First-principles data

| compound | space group | case | theory | calculated electronic band gap [eV] | experiment |
|---|---|---|---|---|---|
| tetradymite-type Bi2Te2Se | - | [11-20], [1-100] shear strain component = +1.8% | GW (G0W0@r2SCAN) | 0.65 | unstrained Bi2Te2Se (R-3m): band gap = 0.29 eV (maximum of Bi2Te3-Bi2Se3 solid solutions, near this composition) |
| Co3Cr3Sb2O16 | P1 | - | HSE06 | 2.08 | - |